In3AsSe2S (space group Pmn2_1) | DFT-HSE06 | calculated min. direct gap 1.00 eV | calculated E_g^SOC 1.01 eV
CrB3 (space group R-3m) | DFT-r2SCAN | shear modulus of elasticity 203 GPa | Young modulus 454 GPa | Poisson's coefficient ν 0.12 | crystallographic density D_x 4.29 g/cc | bulk modulus (K) 175 GPa | universal anisotropic index 0.88
CoNi5Zn4 (space group P4/mmm) | DFT-r2SCAN | ε′(633 nm) -10 | absorptive part ε_2 of the complex permittivity for 633 nm light 17
MnNi3Ge2 (space group P21/m) | DFT-r2SCAN | V/N 12.6 A^3/atom
AgCoRhF6 (space group P312), temp. 300 K | r2SCAN+U | κ_L along a in a single 100 nm grain 2.0 W m-1 K-1 | intragrain lattice thermal conductivity along b for a grain size of 100 nm 2.0 W m-1 K-1 | grain-interior phonon thermal conductivity parallel to c at 100 nm grain size 0.90 W m-1 K-1
AgNCO (space group R3m) | DFT-HSE06 | crystallographic density D_x 3.873 g/cc | nearest-neighbor distance averaged over all atoms 1.492 Å | lattice parameter a 3.800 Å | unit-cell edge length c 15.41 Å | average Ag-site bond length (6 nearest neighbors) 2.616 Å
Ba2DyWO6 (space group C2/m) | r2SCAN+U | non-4f contribution to the total magnetic moment 0.00 μB per formula unit
niobium(V) oxybromide (NbOBr3) (space group P-42_1m), temp. 600 K | r2SCAN+rVV10 | 50% thermal conductivity accumulation frequency at 100 nm grain size 653 cm-1 | 90% thermal conductivity accumulation frequency at 100 nm grain size 823 cm-1
YZr2N3 (space group I4/mmm) | DFT-r2SCAN | plasma energy ħω_p 6.3 eV | rms Fermi velocity √⟨v_F²⟩ 0.88 ×10⁶ m/s | logarithmic moment ω_ln of the Eliashberg function 29 meV | coupling-weighted RMS phonon energy 37 meV | EPC constant λ × second moment of the phonon energy ⟨ω²⟩ 960 meV² | phonon energy at which the cumulative electron-phonon coupling λ(ω) reaches half its total 25 meV
Mn5SiP2 (space group Immm) | DFT-r2SCAN | absorptive part of the interband relative permittivity at 0.5 eV 68 | absorptive part of the interband relative permittivity at 0.75 eV 46 | absorptive part of the interband relative permittivity at 1 eV 34 | absorptive part of the interband relative permittivity at 1.25 eV 27 | absorptive part of the interband relative permittivity at 1.5 eV 21 | absorptive part of the interband relative permittivity at 2 eV 18
tetragonal CuAl2(110)/rhombohedral Sb2Te3(0001) interface | r2SCAN+rVV10 (remark: this method failed a lab check: work of separation) | work of separation 0.57 J/m^2
Cs2Ac2PuO6 (space group C2/m) | r2SCAN+U | net magnetic moment μ 0.36 μB per atom
LaY2Au3 (space group P2_1/m) | DFT-r2SCAN | formation energy from the elements -0.93 eV per atom
trigonal TiTe2(0001) on a trigonal CaMg2Bi2(0001) substrate | r2SCAN+rVV10 with HSE06 band edges (remark: this method failed a lab check: a barrier's change between two metals on one substrate) | Schottky barrier to the conduction band 1.21 eV
K3Y2ScSe6 (space group C2/m) | r2SCAN+SOC | spin-orbit-induced spin splitting in the valence band 0.00 meV | coefficient α of the SOC-induced valence-band spin splitting 0.00 eV Å | energy separation of the spin-split conduction bands 0.00 meV | spin-splitting coefficient α_CB 0.00 eV Å
K3CePu3Se8 (space group R-3m) | r2SCAN+rVV10 | partial DOS of Ce 5d states at E_F per eV and Ce atom 0.006 | partial DOS of Ce 4f states at E_F per eV and Ce atom 5.29 | partial DOS of Pu 6d states at E_F per eV and Pu atom 0.033 | partial DOS of Pu 5f states at E_F per eV and Pu atom 2.58 | partial DOS of Se 4p states at E_F per eV and Se atom 0.038
Cu2InAlSe3S (space group P1) | DFT-r2SCAN | maximum longitudinal piezoelectric stress coefficient 0.20 C/m² | longitudinal piezoelectric d constant maximised over direction 2.3 pC/N | maximum shear piezoelectric response d_shear 4.2 pC/N | abs(d_h) 0.7 pC/N | maximum longitudinal g coefficient 24.8 mV m/N | max. thickness-mode k² 0.3 %
KAlBr6 (space group P1) | r2SCAN+rVV10 | mean Bader atomic volume of potassium 22.3 Å3 | mean Bader atomic volume of aluminum 5.3 Å3 | mean Bader atomic volume of bromine 39.8 Å3
Pm-3m K3OI(100) on P-3m1 SnS2(0001) | r2SCAN+rVV10 with HSE06 band edges | VBM of the film relative to the substrate 1.35 eV | CBM of the film relative to the substrate 1.42 eV
YIn2S4 (space group R-3m) | r2SCAN+rVV10 | exfoliation energy 17.1 meV Å⁻² | E_exf (no vdW term) 4.68 meV Å⁻²
KErO2 (space group R-3m), interstitial K | r2SCAN with HSE06 band edges (remark: further charges may be stable) | unpaired electron count at charge +1 0.00 | unpaired electron count at charge 0 1
SiAs4Se8 (space group F-43m), As_{Si}, defect formation energy minimized over growth conditions | r2SCAN+rVV10 with HSE06 band edges | ΔE_f(q = +1) with the Fermi energy at the VBM 0.10 eV | ΔE_f(q = -1) with the Fermi energy at the VBM 0.54 eV
BaAu2SiSeS3 (space group P1) | r2SCAN and r2SCAN+rVV10 (remark: signs depend on the cell's orientation) | ionic Pockels coefficient r31 -5.21 pm/V | ionic Pockels coefficient r21 4.55 pm/V | ionic Pockels coefficient r53 -0.51 pm/V | ionic Pockels coefficient r62 0.38 pm/V | ionic Pockels coefficient r33 0.15 pm/V | ionic Pockels coefficient r32 0.28 pm/V
NiV2O6 (space group C2/m) | r2SCAN+U+rVV10 | incompressibility 102 GPa